Calculated properties

HSE06 predicts that Rb2ZrBr6 [Fm-3m] has a volume of the unit cell (36 atoms) of 1299 Å³ and a volume per atom of 36.09 Å³.
EAM (force field) predicts that B11 TiAg [P4/nmm] has a volume of the unit cell (Z = 2) of 70.80 Å³.
r2SCAN predicts that BaMg3Te4 [I-42m] has a volume of the unit cell of 551.8 Å³ and a number of atoms in the cell of 16.
r2SCAN gives K3Li2PbF9 [P-3m1] a volume of the unit cell of 214.2 Å³ and a number of formula units Z of 1.
r2SCAN gives CaAu2InAl [P4/nmm] a volume of the unit cell (10 atoms) of 219.9 Å³.
r2SCAN predicts that Co5RhPt2 [P3m1] has a volume of the unit cell (Z = 1) of 101.2 Å³.
LDA gives Au3Cu3Sn2 [Amm2] a volume of the unit cell of 257.7 Å³, a number of atoms in the cell of 16 and a volume per atom of 16.11 Å³.
PBEsol gives Al2PAs [P-4m2] a volume of the unit cell of 86.62 Å³ and a number of atoms in the cell of 4.
PET-MAD-S 1.6 (machine-learned potential) predicts that WAlO4 [P21/c] has a volume of the unit cell (12 atoms) of 121.7 Å³.
PBEsol gives AgCuAl3 [P3m1] a volume of the unit cell of 79.93 Å³ and a number of atoms in the cell of 5.
PBE+D3(BJ) predicts that LuNaH2F2 [R3m] has a volume of the unit cell (hexagonal axes, Z = 3) of 230.8 Å³.
SevenNet-l3i5+D3(BJ) (machine-learned potential) gives Ag3AsSe3 [R3c] a volume of the unit cell (hexagonal axes, 42 atoms) of 919.6 Å³.
r2SCAN predicts that CaLa2Zn [P4/mmm] has a volume of the unit cell of 136.0 Å³, a number of formula units Z of 1 and a volume per atom of 33.99 Å³.
r²SCAN+D4 predicts that SrSeO4 [P21/c] has a volume of the unit cell (24 atoms) of 345.4 Å³.
r2SCAN gives Mg3MnNi2 [Fd-3m] a volume of the unit cell (96 atoms) of 1504 Å³ and a volume per atom of 15.67 Å³.
r2SCAN gives BeB2C2 [I-42d] a volume of the unit cell (Z = 4) of 125.0 Å³.